AgRh<sub>4</sub>Sr<sub>2</sub>Sb<sub>3</sub> (P-4m2) was studied in BEEF-vdW, where its D(E) averaged from about 0.4 eV below to about 0.4 eV above E<sub>F</sub> equals 0.642 states/eV per atom.

Pt<sub>2</sub>HfMgSr (F222) was studied in r²SCAN, where its D(E) averaged from about 0.4 eV below to about 0.4 eV above E<sub>F</sub> equals 0.609 states/eV per atom and its Γ-point frequency of the computational cell's topmost phonon branch equals 301.6 1/cm.

Within r²SCAN+rVV10, CoW<sub>4</sub>Ta<sub>5</sub> (P4/mmm) is found to have a D(E) averaged from about 0.4 eV below to about 0.4 eV above E<sub>F</sub> of 0.695 states/eV per atom.

Within AM05, In<sub>8</sub>C<sub>4</sub>S<sub>2</sub>TeSe (Imm2) is found to have a D(E) averaged from about 0.4 eV below to about 0.4 eV above E<sub>F</sub> of 0.259 states/eV per atom.

ZnPdMg<sub>2</sub> (Immm) was studied in HISS, where its D(E) averaged from about 0.4 eV below to about 0.4 eV above E<sub>F</sub> equals 0.246 states/eV per atom.

Within LDA, a neutral Si-site vacancy in Sr<sub>5</sub>Si<sub>2</sub>Bi (I4/mcm) (32-atom cell) is found to have a D(E) averaged from about 0.4 eV below to about 0.4 eV above E<sub>F</sub> of 0.465 states/eV per atom.

Ca2Os2SiGeC (Cm) was studied in r²SCAN+SOC, where its D(E) averaged from about 0.4 eV below to about 0.4 eV above E<sub>F</sub> equals 0.339 states/eV per atom and its mixing energy relative to Ca<sub>2</sub>Os<sub>2</sub>Ge<sub>2</sub>C and Ca<sub>2</sub>Os<sub>2</sub>Si<sub>2</sub>C in the C2/m structure equals -2.045 meV per atom.

Sn<sub>2</sub>AlPd<sub>9</sub> (P4/mmm) was studied in r²SCAN, where its D(E) averaged from about 0.4 eV below to about 0.4 eV above E<sub>F</sub> equals 0.570 states/eV per atom.